Calculated properties

Compound	Space group	Method	Remark	Result
monoclinic TiHfSi₂	P2₁/m	DFT-PBE	-	unit cell volume 128.9 Å³; number of formula units Z 2
tetragonal FeMn₂Cr₅	P4/mmm	DFT-r2SCAN	-	unit cell volume (Z = 1) 103.8 Å³; volume per atom 12.97 Å³
Sr4Te3S	Pm-3m	optB88-vdW	-	unit cell volume (8 atoms) 280.0 Å³
trigonal Re₃W₄CN₂	P3m1	DFT-r2SCAN	-	unit cell volume 121.8 Å³; number of formula units Z 1
orthorhombic AlNiNb	Amm2	DFT-r2SCAN	-	unit cell volume (Z = 8) 337.7 Å³
orthorhombic TiBi₂PbO₆	Pmm2	DFT-r2SCAN	-	unit cell volume (Z = 1) 171.3 Å³
tetragonal SnHf₃Ba₄O₁₂	P4/mmm	DFT-PBEsol	-	unit cell volume 284.0 Å³; number of atoms in the cell 20; volume per atom 14.20 Å³
orthorhombic Ni₃ZnO₅	Pbcm	r2SCAN+U	-	unit cell volume (36 atoms) 332.3 Å³
orthorhombic NiCuCoAl	Pmmm	DFT-HSE06	doubtful	unit cell volume (4 atoms) 47.95 Å³; volume per atom 11.99 Å³
tetragonal PbBa₂Ge₂	P4/mbm	DFT-r2SCAN	-	unit cell volume (Z = 2) 325.4 Å³; volume per atom 32.54 Å³
monoclinic MoSc₂O₅	C2/c	DFT-r2SCAN	-	unit cell volume (Z = 4) 365.1 Å³; volume per atom 11.41 Å³
hexagonal FeMn	P6̄m2	MACE-MPA-0 (machine-learned potential)	-	unit cell volume 20.74 Å³; number of formula units Z 1
WC-type ZrS	-	DFT-r2SCAN	-	unit cell volume (Z = 1) 35.80 Å³; volume per atom 17.90 Å³
hexagonal GaCaAsO	P6₃mc	MACE-MPA-0+D3(BJ) (machine-learned potential)	-	unit cell volume (8 atoms) 149.0 Å³; volume per atom 18.63 Å³
hexagonal SnCuAc	P6₃/mmc	DFT-r2SCAN	-	unit cell volume 328.8 Å³; number of formula units Z 4; volume per atom 27.40 Å³
orthorhombic AlCuTi	Immm	DFT-r2SCAN	-	unit cell volume (12 atoms) 174.5 Å³
orthorhombic Nb₂TaTi	Pmmm	DFT-r2SCAN	-	unit cell volume (4 atoms) 70.89 Å³
tetragonal CrV₃	P4/mmm	DFT-HSE06	-	unit cell volume 50.05 Å³; number of formula units Z 1
trigonal HfP₂O₆Cl₂	P3̄m1	r2SCAN+D3(BJ)	-	unit cell volume (Z = 1) 170.9 Å³
orthorhombic Zn₄TiTa	Pmmm	r2SCAN+D3(BJ)	-	unit cell volume 88.04 Å³; number of formula units Z 1
trigonal Li₄Se₃S	P3m1	PET-OMat-S (machine-learned potential)	-	unit cell volume 149.5 Å³; number of atoms in the cell 8
Mn2Pd6Ag	C2/m	DFT-r2SCAN	not the ground state	unit cell volume 273.6 Å³; number of formula units Z 2; volume per atom 15.20 Å³
KGeF2Cl	P21/m	DFT-PBEsol	-	unit cell volume 214.2 Å³; number of formula units Z 2
tetragonal Nb₂PbLi₂O₇	I4/mmm	DFT-PBE	-	unit cell volume (24 atoms) 292.7 Å³; volume per atom 12.20 Å³